Computed values

[r2SCAN+rVV10 shifted to the HSE06 gap] triclinic C10H14MnN8O2 in P-1: direct absorption onset at α = 1 μm⁻¹ = 5.31 eV, calculated offset of the absorption onset above the band gap = 0.08 eV, absorption coefficient at 589 nm from direct transitions = 0.00 per μm, ideal PCE at 0.5 μm absorber thickness (direct transitions only) = 0.0 %
[r2SCAN+U+rVV10 shifted to the HSE06 gap] Fr2VCl5 in P4/mmm: direct absorption onset at α = 1 μm⁻¹ = 3.95 eV, calculated offset of the absorption onset above the band gap = 0.90 eV, direct absorption onset at α = 10 μm⁻¹ = 4.03 eV, absorption coefficient at 589 nm from direct transitions = 0.00 per μm, ideal PCE at 0.5 μm absorber thickness (direct transitions only) = 0.3 %
[r2SCAN shifted to the HSE06 gap] monoclinic CsRbSiO3 in C2/m: direct absorption onset at α = 1 μm⁻¹ = 6.58 eV, calculated offset of the absorption onset above the band gap = 1.00 eV, direct absorption onset at α = 10 μm⁻¹ = 7.14 eV, absorption coefficient at 589 nm from direct transitions = 0.00 per μm, ideal PCE at 0.5 μm absorber thickness (direct transitions only) = 0.0 %
[r2SCAN+rVV10 shifted to the HSE06 gap] C12H12N6O4 in P-1: direct absorption onset at α = 1 μm⁻¹ = 4.06 eV, calculated offset of the absorption onset above the band gap = 0.06 eV, direct absorption onset at α = 10 μm⁻¹ = 4.40 eV, absorption coefficient at 589 nm from direct transitions = 0.00 per μm, ideal PCE at 0.5 μm absorber thickness (direct transitions only) = 0.0 %
[r2SCAN shifted to the HSE06 gap with spin–orbit coupling] triclinic CaBi6O4(PO4)4 in P-1: direct absorption onset at α = 1 μm⁻¹ = 4.46 eV, calculated offset of the absorption onset above the band gap = 0.07 eV, direct absorption onset at α = 10 μm⁻¹ = 4.65 eV, absorption coefficient at 589 nm from direct transitions = 0.00 per μm, ideal PCE at 0.5 μm absorber thickness (direct transitions only) = 0.0 %
[r2SCAN+rVV10 shifted to the HSE06 gap] triclinic Li2CaZrCl8 in P-1: direct absorption onset at α = 1 μm⁻¹ = 4.60 eV, calculated offset of the absorption onset above the band gap = 0.20 eV, direct absorption onset at α = 10 μm⁻¹ = 5.00 eV, absorption coefficient at 589 nm from direct transitions = 0.00 per μm, ideal PCE at 0.5 μm absorber thickness (direct transitions only) = 0.0 %
[r2SCAN shifted to the HSE06 gap with spin–orbit coupling] trigonal Ba3CaPa2O9 in P-3m1: direct absorption onset at α = 1 μm⁻¹ = 5.53 eV, calculated offset of the absorption onset above the band gap = 0.59 eV, direct absorption onset at α = 10 μm⁻¹ = 6.27 eV, absorption coefficient at 589 nm from direct transitions = 0.00 per μm, ideal PCE at 0.5 μm absorber thickness (direct transitions only) = 0.0 %
[r2SCAN+rVV10 shifted to the HSE06 gap] triclinic C14H14N4O6 in P-1: direct absorption onset at α = 1 μm⁻¹ = 3.25 eV, calculated offset of the absorption onset above the band gap = 0.04 eV, direct absorption onset at α = 10 μm⁻¹ = 3.44 eV, absorption coefficient at 589 nm from direct transitions = 0.00 per μm, ideal PCE at 0.5 μm absorber thickness (direct transitions only) = 2.3 %
[r2SCAN+rVV10 shifted to the HSE06 gap] triclinic C11H8O4 in P-1: direct absorption onset at α = 1 μm⁻¹ = 3.44 eV, calculated offset of the absorption onset above the band gap = 0.28 eV, direct absorption onset at α = 10 μm⁻¹ = 3.47 eV, absorption coefficient at 589 nm from direct transitions = 0.00 per μm, ideal PCE at 0.5 μm absorber thickness (direct transitions only) = 1.4 %
[r2SCAN shifted to the HSE06 gap] rhombohedral Sc6WO12 in R-3: direct absorption onset at α = 1 μm⁻¹ = 4.84 eV, calculated offset of the absorption onset above the band gap = 0.15 eV, direct absorption onset at α = 10 μm⁻¹ = 5.00 eV, absorption coefficient at 589 nm from direct transitions = 0.00 per μm, ideal PCE at 0.5 μm absorber thickness (direct transitions only) = 0.0 %
[r2SCAN+U shifted to the HSE06 gap] K2Na4Co2O5 in P42/mnm: direct absorption onset at α = 1 μm⁻¹ = 3.51 eV, calculated offset of the absorption onset above the band gap = 0.31 eV, direct absorption onset at α = 10 μm⁻¹ = 4.32 eV, absorption coefficient at 589 nm from direct transitions = 0.00 per μm, ideal PCE at 0.5 μm absorber thickness (direct transitions only) = 1.2 %
[r2SCAN+rVV10 shifted to the HSE06 gap] monoclinic Rb6InP3S14 in C2/c: direct absorption onset at α = 1 μm⁻¹ = 3.13 eV, calculated offset of the absorption onset above the band gap = 0.07 eV, direct absorption onset at α = 10 μm⁻¹ = 4.15 eV, absorption coefficient at 589 nm from direct transitions = 0.00 per μm, ideal PCE at 0.5 μm absorber thickness (direct transitions only) = 3.2 %
[r2SCAN+rVV10 shifted to the HSE06 gap] K3Ac2ScS6 in C2/m: direct absorption onset at α = 1 μm⁻¹ = 3.66 eV, calculated offset of the absorption onset above the band gap = 0.23 eV, direct absorption onset at α = 10 μm⁻¹ = 3.84 eV, absorption coefficient at 589 nm from direct transitions = 0.00 per μm, ideal PCE at 0.5 μm absorber thickness (direct transitions only) = 0.7 %
[r2SCAN+rVV10 shifted to the HSE06 gap] C4HF3N2O in P21/c: direct absorption onset at α = 1 μm⁻¹ = 4.18 eV, calculated offset of the absorption onset above the band gap = 0.00 eV, direct absorption onset at α = 10 μm⁻¹ = 4.19 eV, absorption coefficient at 589 nm from direct transitions = 0.00 per μm, ideal PCE at 0.5 μm absorber thickness (direct transitions only) = 0.0 %
[r2SCAN shifted to the HSE06 gap] monoclinic K2Mn3S4 in P2/c: direct absorption onset at α = 1 μm⁻¹ = 3.59 eV, calculated offset of the absorption onset above the band gap = 0.23 eV, direct absorption onset at α = 10 μm⁻¹ = 3.98 eV, absorption coefficient at 589 nm from direct transitions = 0.00 per μm, ideal PCE at 0.5 μm absorber thickness (direct transitions only) = 1.0 %
[r2SCAN shifted to the HSE06 gap] tetragonal Cs2RbScF6 in I4/m: direct absorption onset at α = 1 μm⁻¹ = 9.01 eV, calculated offset of the absorption onset above the band gap = 0.21 eV, direct absorption onset at α = 10 μm⁻¹ = 9.31 eV, absorption coefficient at 589 nm from direct transitions = 0.00 per μm, ideal PCE at 0.5 μm absorber thickness (direct transitions only) = 0.0 %
[r2SCAN+rVV10 shifted to the HSE06 gap] rhombohedral Na3Tl3HgCl8 in R-3m: direct absorption onset at α = 1 μm⁻¹ = 3.97 eV, calculated offset of the absorption onset above the band gap = 0.40 eV, direct absorption onset at α = 10 μm⁻¹ = 4.91 eV, absorption coefficient at 589 nm from direct transitions = 0.00 per μm, ideal PCE at 0.5 μm absorber thickness (direct transitions only) = 0.2 %
[r2SCAN+U shifted to the HSE06 gap] Li2CrV(PO4)2(OH)2 in P-1: direct absorption onset at α = 1 μm⁻¹ = 3.49 eV, calculated offset of the absorption onset above the band gap = 0.14 eV, direct absorption onset at α = 10 μm⁻¹ = 4.77 eV, absorption coefficient at 589 nm from direct transitions = 0.00 per μm, ideal PCE at 0.5 μm absorber thickness (direct transitions only) = 0.8 %
[r2SCAN shifted to the HSE06 gap] triclinic CaS2O7 in P-1: direct absorption onset at α = 1 μm⁻¹ = 8.49 eV, calculated offset of the absorption onset above the band gap = 0.82 eV, direct absorption onset at α = 10 μm⁻¹ = 9.14 eV, absorption coefficient at 589 nm from direct transitions = 0.00 per μm, ideal PCE at 0.5 μm absorber thickness (direct transitions only) = 0.0 %
[r2SCAN shifted to the HSE06 gap] monoclinic RbKSb2O4 in C2: direct absorption onset at α = 1 μm⁻¹ = 3.43 eV, calculated offset of the absorption onset above the band gap = 0.33 eV, direct absorption onset at α = 10 μm⁻¹ = 4.55 eV, absorption coefficient at 589 nm from direct transitions = 0.00 per μm, ideal PCE at 0.5 μm absorber thickness (direct transitions only) = 1.8 %
[r2SCAN shifted to the HSE06 gap with spin–orbit coupling] Pb4IF7 in Cmcm: direct absorption onset at α = 1 μm⁻¹ = 3.62 eV, calculated offset of the absorption onset above the band gap = 0.20 eV, direct absorption onset at α = 10 μm⁻¹ = 3.96 eV, absorption coefficient at 589 nm from direct transitions = 0.00 per μm, ideal PCE at 0.5 μm absorber thickness (direct transitions only) = 0.7 %
[r2SCAN+U shifted to the HSE06 gap] tetragonal Cs2KVOF5 in I4mm: direct absorption onset at α = 1 μm⁻¹ = 6.52 eV, calculated offset of the absorption onset above the band gap = 2.35 eV, direct absorption onset at α = 10 μm⁻¹ = 6.56 eV, absorption coefficient at 589 nm from direct transitions = 0.00 per μm, ideal PCE at 0.5 μm absorber thickness (direct transitions only) = 0.0 %
[r2SCAN+rVV10 shifted to the HSE06 gap] MgZn2Cl6 in Ibam: direct absorption onset at α = 1 μm⁻¹ = 6.05 eV, calculated offset of the absorption onset above the band gap = 0.04 eV, direct absorption onset at α = 10 μm⁻¹ = 6.61 eV, absorption coefficient at 589 nm from direct transitions = 0.00 per μm, ideal PCE at 0.5 μm absorber thickness (direct transitions only) = 0.0 %
[r2SCAN shifted to the HSE06 gap] monoclinic GeO2 in C2: direct absorption onset at α = 1 μm⁻¹ = 5.74 eV, calculated offset of the absorption onset above the band gap = 0.36 eV, direct absorption onset at α = 10 μm⁻¹ = 6.34 eV, absorption coefficient at 589 nm from direct transitions = 0.00 per μm, ideal PCE at 0.5 μm absorber thickness (direct transitions only) = 0.0 %